Calculations on AlGeSe [R-3m] with HSE06 hybrid DFT yield a calculated lowest direct bandgap of 1.45 eV and a calculated band-gap energy (incl. SOC) of 1.27 eV.

Calculations on Mg2Ta2FeCoIr2 [P-4m2] with r2SCAN meta-GGA yield a wavelength of the reflectance dip of 700 nm and a reflectance R(λ_dip) of 46 %.

Calculations on strontium iridium nitride (Sr2IrN) [P4/mmm, no. 123] with r2SCAN+rVV10 yield a Drude plasma frequency of 4.22 eV, a Fermi-surface rms average of v_F of 5.91 ×10⁵ m/s, a resistivity–mean free path product (ρλ) of 17.4 ×10⁻¹⁶ Ω m², a minimum plasma frequency of 1.87 eV, a maximum Drude plasma frequency of 6.82 eV and a ρ_0λ along the best axis of 6.98 ×10⁻¹⁶ Ω m².

With r2SCAN+D3(BJ), we obtain for C10H7N3 [P-1, no. 2] (ε_biax = -1.2% in the (010) plane) (remark: doubtful) an effective mass of electrons of 4.17 m_0.

With HSE06 hybrid DFT, we obtain for potassium cadmium oxide (K6CdO4) [P63mc, no. 186] a calculated VBM–CBM gap of 3.02 eV.

With a dielectric-dependent hybrid with spin–orbit coupling, we obtain for the junction between K0.5Ag0.5TaO3 and sodium niobate, coherently strained to (001)-oriented K0.5Ag0.5TaO3 a valence band lineup (K0.5Ag0.5TaO3 measured from NaNbO3) of 0.120 eV, a calculated band gap E_g of K0.5Ag0.5TaO3 of 3.584 eV and a calculated band gap E_g of NaNbO3 of 3.269 eV.

With r2SCAN+rVV10, we obtain for Bi4As2S3 [P-3m1, no. 164] a NN Bi–S separation of 2.74 Å and a NN Bi–As separation of 2.86 Å.

Calculations on scandium manganese cobalt boride (Sc2MnCo5B2) [P4/mbm, no. 127] with r2SCAN meta-GGA yield an E_f of -0.41 eV/atom.

Calculations on Fe2VSn intermetallic [Fm-3m, no. 225] with r2SCAN+rVV10 yield a site-resolved spin magnetic moment of Fe of 2.16 μB and a site-resolved spin magnetic moment of V of 0.00 μB.

Calculations on the (11-20) surface of Ti3VS6 [R-3] with r2SCAN meta-GGA yield a surface energy of 0.75 J m-2.

Calculations on BN [Fmm2, no. 42] with DD-r2SCANH yield a calculated VBM–CBM gap of 5.87 eV. In the lab, BN (h-BN, P63/mmc) shows a band gap of 6.1 eV.

With r2SCAN meta-GGA, we obtain for RbAgPS3 [P-1, no. 2] an average volume per atom of 26.8 A^3/atom.

Calculations on hafnium zirconium silicide (HfZrSi) [Fmmm, no. 69] with r2SCAN meta-GGA yield a 44 component of the elastic stiffness tensor in Voigt notation of 87.8 GPa, a 55 component of the elastic stiffness tensor in Voigt notation of 125 GPa and a 66 component of the elastic stiffness tensor in Voigt notation of 122 GPa.

Calculations on a cobalt aluminide contact to gallium arsenide (100) with r2SCAN with HSE06 band edges (remark: this method failed a lab check: a barrier's change between two contacts on one III–V crystal; this method failed a lab check: a barrier's change between two nitrides or other such compounds on Si or Ge) yield an electron injection barrier of 0.62 eV and a hole injection barrier of 0.60 eV. In experiments on CoAl on GaAs, the Schottky barrier for electrons is 0.76 eV (n-type).

With r2SCAN meta-GGA, we obtain for ScMn2Ni9 intermetallic [P4/mmm, no. 123] an interband imaginary permittivity ε″ at 0.5 eV of 55, an interband imaginary permittivity ε″ at 0.75 eV of 44, an interband imaginary permittivity ε″ at 1 eV of 41, an interband imaginary permittivity ε″ at 1.25 eV of 33, an interband imaginary permittivity ε″ at 1.5 eV of 21 and an interband imaginary permittivity ε″ at 2 eV of 32.

With r2SCAN meta-GGA, we obtain for strontium tantalum oxide (SrTa2O6) [C2/m, no. 12] (T/K = 300) a 50% thermal conductivity accumulation frequency at 100 nm grain size of 80 cm⁻¹ and a 90% thermal conductivity accumulation frequency at 100 nm grain size of 355 cm⁻¹.